crystal; symmetry; method; remark; result
Mn2Ni; Immm; r2SCAN; -; "volume of the unit cell 78.42 Å³; number of atoms in the cell 6"
AlAsSnSe; P3m1; PBEsol+D3(BJ); doubtful: it relaxed to a cell whose proportions differ from the given one's by over 8%; volume of the unit cell (4 atoms) 99.92 Å³
SiTeS; C2/m; r²SCAN+rVV10; -; volume of the unit cell (Z = 4) 358.1 Å³
Ti4ZnC2S; P-6m2; SevenNet-0 (machine-learned potential); -; volume of the unit cell (Z = 1) 106.3 Å³
YSc2InN4; P2/m; LDA; -; "volume of the unit cell 96.71 Å³; number of atoms in the cell 8"
Heusler Ni2HfAl; -; MACE-MPA-0 (a learned potential that was trained on PBE), at its own relaxed structure and not DFT's; -; "volume of the unit cell 225.3 Å³; number of formula units Z 4"
Tl3MoF6; R-3; r²SCAN+U; -; volume of the unit cell (hexagonal axes, Z = 3) 576.0 Å³
NbSbO5; P4/nmm; HSE06; -; "volume of the unit cell 198.9 Å³; number of atoms in the cell 14"
KZrAsO5; C2/c; PBEsol; -; volume of the unit cell (Z = 4) 464.8 Å³
ZrTi3O8; Cm; PBEsol; -; volume of the unit cell (24 atoms) 301.6 Å³
UCu2Si2; I4/mmm; PBEsol; -; "volume of the unit cell 151.3 Å³; number of formula units Z 2; volume per atom 15.13 Å³"
ZnGeTe2; P3m1; vdW-DF3-opt1; -; volume of the unit cell (Z = 1) 111.7 Å³
Y3Ag2Si3; Cmcm; r2SCAN; -; "volume of the unit cell 656.0 Å³; number of atoms in the cell 32; volume per atom 20.50 Å³"
Bi8Cu7S15; Pm; r2SCAN; -; volume of the unit cell (30 atoms) 702.0 Å³
TlZnGaCl4; P21/m; r²SCAN+rVV10; -; "volume of the unit cell (Z = 2) 372.7 Å³; volume per atom 26.62 Å³"
Ba2Pd3CuGa4; P-4m2; r2SCAN; -; "volume of the unit cell 211.1 Å³; number of atoms in the cell 10"
BaAg5; P6/mmm; HSEsol+SOC; -; "volume of the unit cell 132.9 Å³; number of formula units Z 1; volume per atom 22.14 Å³"
MgTaIr2; I4/mmm; r2SCAN; -; "volume of the unit cell 123.1 Å³; number of atoms in the cell 8"
TaNbP2; P-6m2; PET-OMat-S (machine-learned potential); doubtful: it relaxed to a cell whose proportions differ from the given one's by over 8%; "volume of the unit cell 131.7 Å³; number of atoms in the cell 8"
SrCaSiO4; Pnma; r2SCAN; -; volume of the unit cell (Z = 4) 418.6 Å³
Co3NiPt4; Im-3m; PBE; -; "volume of the unit cell 219.0 Å³; number of atoms in the cell 16"
C3Si5; P3m1; PBEsol; -; volume of the unit cell (8 atoms) 98.83 Å³
In3TiSn2O6; C2/m; HSE06; -; "volume of the unit cell 715.4 Å³; number of atoms in the cell 48; volume per atom 14.90 Å³"
NbNi4Ga; C2/m; HSE06; doubtful: it relaxed to a cell whose proportions differ from the given one's by over 8%; "volume of the unit cell 146.0 Å³; number of atoms in the cell 12"
LiZnScO3; Pnma; r²SCAN+rVV10; -; "volume of the unit cell (24 atoms) 233.0 Å³; volume per atom 9.710 Å³"
Hf5Au3; P4/mmm; r2SCAN; -; "volume of the unit cell 159.2 Å³; number of atoms in the cell 8; volume per atom 19.90 Å³"
BaAu2O4; I41/a; r²SCAN+U; -; "volume of the unit cell 430.4 Å³; number of formula units Z 4; volume per atom 15.37 Å³"
RbAuO; I4/mmm; B3LYP; -; "volume of the unit cell 620.9 Å³; number of atoms in the cell 24"
Sc3In2N5; I4/mmm; r2SCAN; -; volume of the unit cell (20 atoms) 239.8 Å³
AuCu2In4; P-1; r2SCAN; -; volume of the unit cell (7 atoms) 140.4 Å³
NaHoTi2O6; P21/m; r2SCAN; -; "volume of the unit cell 217.8 Å³; number of formula units Z 2"
TaNbO5; Pm; PBEsol; -; "volume of the unit cell 96.28 Å³; number of formula units Z 1; volume per atom 13.75 Å³"